DFT results

tetragonal perovskite PbTiO3, pressure: 15 GPa by GLLB-SC => directionally averaged hole effective mass (harmonic mean) 0.508 m₀
1T-HfS2 by PBE+D3(BJ) => directionally averaged hole effective mass (harmonic mean) 0.655 m₀
ZnSe by AM05+U => directionally averaged hole effective mass (harmonic mean) 0.286 m₀ [observed: hole mass = 0.6 m_e (density-of-states)]
CaO by PBEsol => directionally averaged hole effective mass (harmonic mean) 0.815 m₀
O3-NaRhO2 by PBEsol (remark: doubtful) => directionally averaged hole effective mass (harmonic mean) 5.396 m₀
gamma-Y2Si2O7, (001) biaxial strain, ε∥ = -2.25%, ε⊥ = 0 by PBEsol => directionally averaged hole effective mass (harmonic mean) 2.050 m₀, energy difference ΔE with respect to the unstrained lattice 14.54 meV atom⁻¹, ⟨σ∥⟩ (tension positive) -8.244 GPa
Ca4P2O [I4/mmm] by revPBE => directionally averaged hole effective mass (harmonic mean) 0.547 m₀
ordered MoS0.5Se1.5 [P3m1, #156], +1.2% uniaxial strain parallel to [0001] by LDA => directionally averaged hole effective mass (harmonic mean) 1.203 m₀